Within r2SCAN, ZnRu5Ti4 (space group P4/mmm, tetragonal) is found to have a high-energy cut-off of the phonon spectrum of 47 meV.